DFT results

compound & symmetry & theory & electric field gradient V$_{zz}$ at P [×10²¹ V/m²] & phosphorus electric field gradient (EFG) asymmetry parameter \\
\hline
Ba$_{2}$CuAsP & Pmmn, #59 & r2SCAN+rVV10 & -3.08 & 0.55 \\